First-principles data

HSE06+D3 gives Li2CN2 [I4/mmm] a magnetic moment per formula unit of 0.00 μB.
SCAN gives CoPdNi [P3m1] (remark: another spin order may be lower) a net moment of 2.98 μB per formula unit.
mTASK gives LiTlMoF6 [P312] (remark: another spin order may be lower) a magnetic moment per formula unit of 2.00 μB.
r2SCAN gives Ba3Y4O9 [R32] a magnetic moment of 0.00 μB per formula unit.
r2SCAN gives Cu2InGaTe4 [I-4] a net moment of 0.00 μB/formula unit.
r²SCAN+rVV10 predicts that Y2Mg2S5 [Cmcm] has a magnetic moment of 0.00 μB/formula unit.
r2SCAN predicts that KAlSi [P4/nmm] has a total magnetic moment of 0.00 μB/formula unit.
r2SCAN predicts that TiCuAs [Pnma] has a net moment of 0.00 μB/formula unit.
B3LYP gives Cu2InBS4 [I-4] a net moment of 0.00 μB/formula unit.
r²SCAN+SOC gives Ca2SmIr [Cmcm] (remark: another spin order may be lower) a net moment of 5.95 μB/formula unit.
r²SCAN+rVV10 predicts that CaGe3S4 [Pm] has a net moment per formula unit of 0.00 μB.
r²SCAN+rVV10 predicts that cubic CsGeI3 has a total magnetic moment of 0.00 μB/formula unit.
r²SCAN+U gives BaMoO3 [C2/c] a net moment of 0.00 μB/formula unit.
r²SCAN+U predicts that Na2TiCl4 [Pbam] has a magnetic moment of 0.00 μB per formula unit.
PBEsol gives MnFe4 [I4/mmm] (remark: another spin order may be lower) a net moment per formula unit of 9.34 μB.
r2SCAN predicts that NiFe2VO6 [R32] has a net magnetic moment of 0.00 μB per formula unit.
LDA gives FePtPdNi [Pmmm] a magnetic moment per formula unit of 4.60 μB.
r²SCAN+U predicts that MoO3-II [P2_1/m] has a total spin moment of 0.00 μB/formula unit.
optB86b-vdW predicts that Y5Pb3 [P6_3/mcm] has a total magnetic moment of 0.00 μB/formula unit.
r2SCAN gives EuVSe4 [I41/amd] (remark: another spin order may be lower) a magnetic moment per formula unit of 6.03 μB.
r²SCAN+U+rVV10 predicts that Rb2PbNiBr6 [Fm-3m] has a magnetic moment of 0.00 μB/formula unit.
r2SCAN predicts that TiCrAs2 [Pmma] has a net magnetic moment of 3.07 μB per formula unit.
r²SCAN+rVV10 predicts that RhPd3Bi8 [P2/m] has a total magnetic moment of 0.00 μB per formula unit.
LDA predicts that CoNi2 [Fmmm] (remark: another spin order may be lower) has a magnetic moment of 2.78 μB/formula unit.
r2SCAN predicts that Lu5Ru2O12 [C2/m] has a magnetic moment of 0.00 μB/formula unit.
r2SCAN gives TlIO4 [I4_1/a] a net moment of 0.00 μB/formula unit.
PBEsol+SOC predicts that SrCrSi4O10 [P4/ncc] (remark: other calculations of this phase find no net moment) has a total magnetic moment per formula unit of 4.0 μB.
r²SCAN+rVV10 gives MoOCl3 [P42/mnm] a net magnetic moment of 0.00 μB per formula unit.
r2SCAN gives ScC [Pnma] a total spin moment of 0.00 μB/formula unit.
HSE06 gives BaPb4Zr2Ti3O15 [Pm] a net moment per formula unit of 0.00 μB.
HSE06 predicts that LuVAsO [Pmma] has a total magnetic moment of 0.00 μB/formula unit.
r²SCAN+rVV10 gives CdTe2 [Pa-3] a magnetic moment of 0.00 μB per formula unit.